Within r2SCAN+U, IrCr₂MnO₈ (space group Cmmm) (remark: metallic, and in good metals electrons carry most of the heat) is found to have a B/G of 2.15, a longitudinal acoustic velocity of 7.53 km/s, a S-wave velocity VS of 4.03 km/s, a Debye sound velocity vD of 4.51 km/s, a TD of 626 K and a minimum lattice thermal conductivity of 1.9 W m⁻¹ K⁻¹. AuAsTe₂ (space group P4/mmm) was studied in r2SCAN+rVV10, where its average interband contribution to Im(ε) in the 800–2500 nm range equals 47. Ga₃PdRhSc₃Ge (space group P6̄) was studied in r2SCAN, where its R(450 nm) equals 49 %, its R(550 nm) equals 49 %, its R(633 nm) equals 54 % and its R(650 nm) equals 54 %. Zn₂TeSe (space group R3m) was studied in r2SCAN, where its net magnetization equals 0.00 μ_B/atom. IrRhCa₂Ge₂ (space group Ibam) was studied in r2SCAN, where its Ca 3d projected DOS at the Fermi level (states/eV per Ca atom) equals 0.49, its Rh 4d projected DOS at the Fermi level (states/eV per Rh atom) equals 0.31, its Ir 5d projected DOS at the Fermi level (states/eV per Ir atom) equals 0.36, its Ge 4s projected DOS at the Fermi level (states/eV per Ge atom) equals 0.039 and its Ge 4p projected DOS at the Fermi level (states/eV per Ge atom) equals 0.34. Within r2SCAN with hybrid band edges, the amorphous ScO₁.₀₉N₀.₂₇/SiGe insulator-semiconductor interface (remark: a learned potential made the glass; this method failed its lab check) is found to have a conduction band step from the semiconductor to the insulator of 1.619 eV and a valence band step from the insulator to the semiconductor of 1.759 eV. potassium phosphate tribasic (K₃PO₄) (space group Pnma) was studied in r2SCAN, where its ∂Eg/∂p equals 116 meV/GPa, its calculated volumetric deformation potential of the energy gap equals -4.95 eV, its calculated logarithmic volume derivative of the minimum direct bandgap equals -4.95 eV and its bulk modulus −V(∂P/∂V) equals 42.7 GPa. Within r2SCAN+rVV10, C₁₄H₁₄AgClN₄O₆ (space group C2/c) is found to have an Ag 4d orbital occupancy per atom of 9.8, a silver 4d band centre (filled states only, valence band top at zero) of -1.89 eV, a C 2p orbital occupancy per atom of 2.7, a carbon 2p band centre (filled states only, valence band top at zero) of -5.78 eV, an O 2p orbital occupancy per atom of 4.7 and an oxygen 2p band centre (filled states only, valence band top at zero) of -3.73 eV. vanadium (V) (space group Im3̄m) was studied in PBE, where its incompressibility equals 184 GPa. As measured, V (Im-3m) has a bulk modulus of 154 GPa (single crystal, 298 K, from single-crystal elastic constants). GaSm₃ (space group Pm3̄m) was studied in r2SCAN, where its elastic shear modulus equals 27.8 GPa, its elastic modulus equals 70.2 GPa, its Poisson coefficient equals 0.26, its density equals 7.92 g/cm³, its bulk modulus −V(∂P/∂V) equals 49.3 GPa and its universal anisotropic index equals 0.09. Within r2SCAN+rVV10, CuYTe₂ (space group Pnma) is found to have an effective hole mass parallel to b of 0.31 m0, an a-axis hole mass mh,a of 0.51 m0 and a hole effective mass along the c axis of 0.61 m0. Within r2SCAN+U, cobalt metastannate (CoSnO₃) (space group R3̄) is found to have a root-mean-square displacement of cobalt along the c axis at 298 K of 0.077 Å, a √⟨u_⊥c²⟩ of Co at 298 K of 0.068 Å, a root-mean-square displacement of tin along the c axis at 298 K of 0.066 Å, a √⟨u_⊥c²⟩ of Sn at 298 K of 0.057 Å, a root-mean-square displacement of oxygen along the c axis at 298 K of 0.079 Å and a √⟨u_⊥c²⟩ of O at 298 K of 0.072 Å. Within HSE06+D3, CaMgP2Se6 (space group R3) is found to have a volume of 26.0 Å³/atom. Within PET-OMat-S (machine-learned potential), Al₄Pt₂RhCu (space group P4mm) is found to have a volume of 14.1 Å³/atom. InZnCoZr (space group F4̄3m) was studied in PBEsol, where its lowest ω_opt(Γ) (< 0 if imaginary) equals 125.2 1/cm. Within r2SCAN+SOC, Rh₂CoMn₃As₃ (space group Amm2) is found to have a Co orbital moment for magnetization along the b axis of 0.041 Bohr magnetons and a Rh orbital moment for magnetization along the b axis of 0.007 Bohr magnetons. Within r2SCAN+rVV10, AlGaZnTeSe₃ (space group P1) is found to have an incompressibility of 44 GPa. A 2D sheet of Pt₂HfS₆ (space group R3̄) (1 monolayer) was studied in r2SCAN+D3(BJ), where its direction-averaged hole mass mh (harmonic mean) equals 2.355 m0. The (010) surface of Cu2V2O7 (space group Fdd2) (ending in O over CuO, from the bulk band edges) was studied in r2SCAN, where its E_vac − E_CBM equals 5.60 eV. Ti3Ta (space group Cmcm) was studied in r2SCAN, where its ωp equals 4.21 eV, its root-mean-square Fermi velocity equals 3.31 ×10⁵ m/s, its bulk resistivity × electron mean free path equals 9.71 ×10⁻¹⁶ Ω m², its lowest plasma frequency ωp equals 3.93 eV, its largest principal plasma frequency equals 4.57 eV and its product of resistivity and electron mean free path along the most favourable axis equals 8.13 ×10⁻¹⁶ Ω m². Within r2SCAN, Ga₂Pt₂Sr (space group P4/nmm) is found to have a density of states at the Fermi energy including spin-orbit interaction of 0.46 per eV per atom. C₁₄H₆Ag₂N₂NiO₁₀ (space group P1̄) was studied in r2SCAN+rVV10 shifted to the HSE06 gap, where its refractive index n (λ → ∞) equals 1.88, its high-frequency dielectric constant equals 3.52, its index of refraction n for 589 nm light equals 1.93, its Δn (long-wavelength limit) equals 0.278, its Δn at 589 nm equals 0.321 and its Abbe's number equals 19. MnYCsCl₆ (space group P312) was studied in r2SCAN+U+rVV10, where its manganese electric field gradient (Vzz) equals -0.36 ×10²¹ V/m², its η of the EFG at Mn equals 0.00, its abs(CQ) for Mn equals 2.87 MHz, its Mn NQR frequency ν_NQR (highest line) equals 0.860 MHz, its chlorine electric field gradient (Vzz) equals -4.47 ×10²¹ V/m² and its η of the EFG at Cl equals 0.60. V₄AgS₈ (space group F4̄3m) was studied in r2SCAN, where its average QTAIM charge of Ag equals 0.49 e, its average QTAIM charge of V equals 1.57 e and its average QTAIM charge of S equals -0.84 e.